Simulation summary

- orthorhombic Mn3O2(BO3) (#55): r2SCAN+U stiffness coefficient c44 25.5 GPa, stiffness coefficient c55 38.4 GPa, stiffness coefficient c66 85.9 GPa
- HfZrGe2 (Pmc21): r²SCAN stiffness coefficient c11 205 GPa, stiffness coefficient c12 77.4 GPa, stiffness coefficient c13 109 GPa, stiffness coefficient c22 272 GPa, stiffness coefficient c23 73.7 GPa, stiffness coefficient c33 217 GPa
- monoclinic K2Co(SeO3)2 (#12): r2SCAN+U stiffness coefficient c46 0.3 GPa
- PbMgF6 (R-3): r²SCAN stiffness coefficient c11 48.7 GPa, stiffness coefficient c12 -9.4 GPa, stiffness coefficient c13 23.5 GPa, stiffness coefficient c33 78.2 GPa, stiffness coefficient c44 44.1 GPa, stiffness coefficient c14 -20.0 GPa
- monoclinic Mg2MoO4(SeO3) (#4): r²SCAN stiffness coefficient c46 5.7 GPa
- monoclinic Mg2Ir2Si3 (magnesium iridium silicide) (#12): r²SCAN stiffness coefficient c46 -8.0 GPa
- Y4AsP2 (Cmcm): r²SCAN stiffness coefficient c44 39.9 GPa, stiffness coefficient c55 39.5 GPa, stiffness coefficient c66 63.4 GPa
- tetragonal LaMgAgGe2 (lanthanum magnesium silver germanide) (#119): r²SCAN stiffness coefficient c11 137 GPa, stiffness coefficient c12 38.5 GPa, stiffness coefficient c13 52.8 GPa, stiffness coefficient c33 103 GPa, stiffness coefficient c44 26.0 GPa, stiffness coefficient c66 36.8 GPa
- Ba2N2S (C2/c): r2SCAN+rVV10 stiffness coefficient c46 -15.2 GPa
- tetragonal intermetallic Sr2PtGa4Sn2 (#139): r²SCAN (remark: elastically unstable) stiffness coefficient c11 64.2 GPa, stiffness coefficient c12 66.9 GPa, stiffness coefficient c13 45.0 GPa, stiffness coefficient c33 104 GPa, stiffness coefficient c44 18.6 GPa, stiffness coefficient c66 28.0 GPa
- monoclinic intermetallic Y2AuGa (#11): r²SCAN stiffness coefficient c46 -1.3 GPa
- tetragonal La2Ni4GeSi3 (#115): r²SCAN stiffness coefficient c11 224 GPa, stiffness coefficient c12 59.0 GPa, stiffness coefficient c13 103 GPa, stiffness coefficient c33 178 GPa, stiffness coefficient c44 80.9 GPa, stiffness coefficient c66 40.9 GPa